First-principles data

holmium monosilicate (Ho2SiO5) (P21/c, #14)
functional: r2SCAN
heat capacity C_v at 50 K: 24.8 J/(mol K)
heat capacity C_v at 100 K: 62.4 J/(mol K)
heat capacity C_v at 200 K: 114.4 J/(mol K)
heat capacity C_v at 298 K: 144.0 J/(mol K)
heat capacity C_v at 600 K: 180.0 J/(mol K)
heat capacity C_v at 1000 K: 192.0 J/(mol K)

KV2SbO8 (Pnma)
functional: r2SCAN
heat capacity C_v at 50 K: 47 J/(mol K)
heat capacity C_v at 100 K: 106 J/(mol K)
heat capacity C_v at 200 K: 180 J/(mol K)
heat capacity C_v at 298 K: 220 J/(mol K)
heat capacity C_v at 600 K: 270 J/(mol K)
heat capacity C_v at 1000 K: 288 J/(mol K)

Ca3MgS4 (P4/mmm, #123)
functional: r2SCAN
heat capacity C_v at 50 K: 37.6 J/(mol K)
heat capacity C_v at 100 K: 107.2 J/(mol K)
heat capacity C_v at 200 K: 166.4 J/(mol K)
heat capacity C_v at 298 K: 183.2 J/(mol K)
heat capacity C_v at 600 K: 195.2 J/(mol K)
heat capacity C_v at 1000 K: 198.4 J/(mol K)

Pd2ZrO6 (P-31m)
functional: r2SCAN
heat capacity C_v at 50 K: 16.2 J/(mol K)
heat capacity C_v at 100 K: 55.8 J/(mol K)
heat capacity C_v at 200 K: 124.2 J/(mol K)
heat capacity C_v at 298 K: 164.7 J/(mol K)
heat capacity C_v at 600 K: 206.1 J/(mol K)
heat capacity C_v at 1000 K: 217.8 J/(mol K)